Computed values

Within r2SCAN, orthorhombic NbPTc in Pnma is found to have a mean Bader atomic volume of niobium of 13.4 Å³, a mean Bader atomic volume of technetium of 15.0 Å³ and a mean Bader atomic volume of phosphorus of 15.0 Å³.

Within r²SCAN+rVV10, Ca4Sb2O(001) (I4/mmm) covered by SiO2(01-11) (P3_221) is found to have a minimum interfacial distance of 2.13 Å.

orthorhombic H6K4Ra in Cmcm was studied in r²SCAN shifted to the HSE06 gap, where its direct absorption onset at α = 1 μm⁻¹ equals 3.90 eV, its calculated offset of the absorption onset above the band gap equals 0.08 eV, its direct absorption onset at α = 10 μm⁻¹ equals 4.44 eV, its optical absorption coefficient for vertical transitions at a wavelength of 589 nm equals 0.00 per μm and its theoretical maximum power conversion efficiency of a 0.5 μm thick solar cell from direct absorption equals 0.1 %.

Within PBEsol, the (110) surface of La6CN2 in P-1 (12.4 Å film) (remark: doubtful: the cells may differ in a second way, such as a distortion that only some of them made, so their differences needn't come from the stated change) is found to have a surface energy of 0.9 J/m2.

Si0.90625Ge0.09375/Si0.25Ge0.75 on Si(110) was studied in HSE06 + spin-orbit coupling, where its CBO (Si0.25Ge0.75 relative to Si0.90625Ge0.09375) equals 0.0944 eV, its VBO (Si0.90625Ge0.09375 relative to Si0.25Ge0.75) equals -0.706 eV, its calculated bandgap of Si0.90625Ge0.09375 equals 1.04 eV and its calculated bandgap of Si0.25Ge0.75 equals 0.428 eV.

Within r2SCAN, ZnSnF4 in P1 is found to have a distance to the convex hull of 35 meV/atom, a cohesive energy (E_coh) of 3.84 eV per atom, a volumetric mass density of 4.94 g/cc and a formation energy per atom including spin-orbit coupling of -2.458 eV per atom.

Within r2SCAN, trigonal F6Li2Sn in P-31m is found to have a hole effective mass in the ab plane of 17 m₀ and an effective mass of holes in the c direction of 6.9 m₀.

tin-germanium-antimony-sulfur glass (13 at.% Sn, 20 at.% Ge, 20 at.% Sb and 47 at.% S) was studied in r²SCAN+rVV10 (remark: a learned potential made the glass), where its gravimetric density equals 4.362 g/cc, its elastic modulus equals 27.947 GPa, its mean coordination number ⟨r⟩ equals 2.850, its average distance between bonded atoms equals 2.526 Å and its energy of formation equals -0.203 eV per atom.

amorphous W70Pd18Co12 was studied in r2SCAN (remark: a learned potential made the glass; some cells are partly ordered), where its harmonic vibrational heat capacity per unit mass at 500 K equals 0.158 J/(g K) and its harmonic vibrational heat capacity per unit mass at 600 K equals 0.159 J/(g K).

Within OFR2, Co3CuN in Pm-3m is found to have a site magnetic moment (max.) of 1.38 μB, a magnetisation μ0M of 1.03 T, a magnitude of the spin polarization at the Fermi level of 60 % and an energy of the lowest non-ferromagnetic order relative to the ferromagnetic state of 53 meV per magnetic atom.

Hole carriers in orthorhombic Ca2HfS4 in Cmmm was studied in HSE06 + spin-orbit coupling, where its maximum power factor divided by relaxation time at 300 K equals 11 ×10¹⁰ W/(m K² s), its maximum power factor divided by relaxation time at 600 K equals 31 ×10¹⁰ W/(m K² s) and its maximum power factor divided by relaxation time at 900 K equals 47 ×10¹⁰ W/(m K² s).

rhombohedral Ir4MgYZr2 in R-3m was studied in r2SCAN, where its wavelength at the reflectance minimum equals 510 nm and its dip reflectance equals 40 %.

Within r²SCAN+rVV10, monoclinic BaLa4S5 in C2/m is found to have an ε1 at 633 nm of -1.1 and a dielectric loss factor ε″ at 633 nm wavelength of 1.7.

Within r2SCAN, alpha-P2Zn is found to have a mean Bader atomic volume of zinc of 15.2 Å³ and a mean Bader atomic volume of phosphorus of 21.9 Å³.

Within r²SCAN+rVV10, trigonal Cl6CsHgRh in P312 is found to have a per-atom electron population of the occupied Cl(3p) states of 5.5 and a VBM-referenced center of mass of the occupied Cl 3p partial DOS of -2.34 eV.

cubic BaCrO6SrTa in F-43m (at 2 GPa) was studied in HSE12 (remark: not the ground state), where its lowest zone-center optical phonon frequency (negative if imaginary) equals 88.59 1/cm.

Within r²SCAN+rVV10, triclinic Sm4(HO2)(SeO4)4(OH)3·4H2O in P1 is found to have an average volume per atom of 11 Å³ per atom.

tetragonal Bi4Ni4Zr3 in I-42m was studied in r2SCAN, where its maximum Pockels coefficient r_max equals 2.25 pm/V, its maximum electro-optic figure of merit n³r equals 206 pm/V and its maximum n³r/ε with ε along the applied field equals 8.41 pm/V.

Within r2SCAN, rhombohedral Ag6AsS6Sb in R3 is found to have a VBM-referenced center of mass of the occupied As 4s partial DOS of -11.10 eV, a per-atom electron population of the occupied As(4p) states of 2.8, a per-atom electron population of the occupied S(3p) states of 4.7 and a VBM-referenced center of mass of the occupied S 3p partial DOS of -3.60 eV.

Within r2SCAN, monoclinic CrCuHfS4 in P2_1/m is found to have a centroid of the occupied S 3p PDOS (EF = 0) of -3.81 eV.

Within r²SCAN+rVV10, Cm InGa3N4(010) [wurtzite (11-20)] on P63mc ZnO(11-20) is found to have a work of separation per unit area of 3.34 J/m2, a minimum interfacial distance of 1.93 Å and a dipole potential step across the interface of -0.04 eV.

Within r2SCAN, black dioptase (CuO3Si) in R-3 is found to have a principal EFG component Vzz at the Cu site of -6.99 ×10²¹ V/m², a Cu quadrupolar asymmetry parameter ηQ of 0.07, a magnitude of the Cu quadrupole coupling constant of 37.2 MHz, a highest Cu NQR frequency of 18.6 MHz, a principal EFG component Vzz at the Si site of 1.29 ×10²¹ V/m² and a Si quadrupolar asymmetry parameter ηQ of 0.84.

Cs2Hg3Hf2S8 in P-1 was studied in HSE06, where its lowest zone-center optical phonon frequency (negative if imaginary) equals 16.64 1/cm.

amorphous Si47H29N18C6 at 2.487 g/cm³ was studied in r²SCAN+rVV10 (remark: a learned potential made the glass), where its 300 K min. thermal conductivity (Cahill-Pohl) equals 1.4 W/m-K, its Cahill minimum lattice thermal conductivity κ_min at high temperature equals 2.0 W/m-K, its longitudinal sound velocity equals 8.35 km s⁻¹ and its vT equals 4.63 km s⁻¹.

Within r²SCAN+rVV10, K2VSe3 in P-1 is found to have a principal EFG component Vzz at the V site of 5.22 ×10²¹ V/m², a V quadrupolar asymmetry parameter ηQ of 0.60, a magnitude of the V quadrupole coupling constant of 6.56 MHz and a highest V NQR frequency of 1.35 MHz.

Within r²SCAN+rVV10 shifted to the HSE06 gap, rhombohedral AsBiSe3 in R3m is found to have a calculated offset of the absorption onset above the band gap of 0.17 eV, a direct absorption onset at α = 10 μm⁻¹ of 1.57 eV, an optical absorption coefficient for vertical transitions at a wavelength of 589 nm of 39 per μm and a theoretical maximum power conversion efficiency of a 0.5 μm thick solar cell from direct absorption of 23.1 %.

tetragonal Co2TiZn in P4/mmm was studied in r2SCAN, where its ⟨q_Bader⟩(Ti) equals 1.37 e, its ⟨q_Bader⟩(Co) equals -0.69 e and its ⟨q_Bader⟩(Zn) equals 0.01 e.

Within r²SCAN and r²SCAN+rVV10, WMo2Te4Se2 in P3m1 is found to have an ε∞ of 13.7, an ionic dielectric constant ε_ion of 0.80, a n of 3.70, a birefringence Δn of 1.592, a reflectance in the transparent region below the gap of 0.330 and an optical polarizability of 42.8 Å³ per formula unit.

Within r²SCAN+U shifted to the HSE06 gap, rhombohedral F6MnRe in R-3 is found to have an ordinary index no at 589 nm (E ⊥ c) of 1.59 and a refractive index along the c axis at 589 nm of 1.61.

Within r²SCAN+rVV10 with HSE06 band edges, Ta2O5(111) (C2/c) covered by YNbO4(010) (C2/c) is found to have a VBO (YNbO4 relative to Ta2O5) of -0.19 eV and a CBO (YNbO4 relative to Ta2O5) of 0.31 eV.

Within r2SCAN, the (010) surface of SrGa4Se7 in Pmn21 is found to have a surface energy of 0.5 J/m2.

Within r2SCAN, rhombohedral AgPSi in R3m is found to have an average Ag vibrational frequency ωav of 76 1/cm, an average Si vibrational frequency ωav of 340 1/cm and an average P vibrational frequency ωav of 330 1/cm.